{"formula": "C₃S₂", "sg": "Cmce", "xc": "HSE", "calculated least direct gap [eV]": 2.55}
{"formula": "Rb₃IrH₆", "sg": "Fm3̄m", "xc": "r²SCAN", "calculated least direct gap [eV]": 3.59, "calculated band gap with spin-orbit coupling [eV]": 3.22}
{"formula": "Na3IrF6", "sg": "P21/c", "xc": "HSE", "calculated least direct gap [eV]": 4.79, "calculated band gap with spin-orbit coupling [eV]": 4.49, "calculated least direct gap with spin-orbit coupling [eV]": 4.49}
{"formula": "Eu₂Cr₂O₇", "sg": "C2/m", "xc": "HSE", "calculated least direct gap [eV]": 1.07}
{"formula": "Ra₂MgTeO₆", "sg": "Fm3̄m", "xc": "HSE", "calculated least direct gap [eV]": 3.57, "calculated band gap with spin-orbit coupling [eV]": 3.56, "calculated least direct gap with spin-orbit coupling [eV]": 3.56}
{"formula": "LaAg(CO3)2", "sg": "Pmc21", "xc": "r2SCAN+rVV10", "calculated least direct gap [eV]": 2.84}
{"formula": "SrCuF₄", "sg": "I4₁/a", "xc": "HSE", "calculated least direct gap [eV]": 5.36}
{"formula": "Cs₃MgMn₂Cl₉", "sg": "R3m", "xc": "HSE", "calculated least direct gap [eV]": 5.40}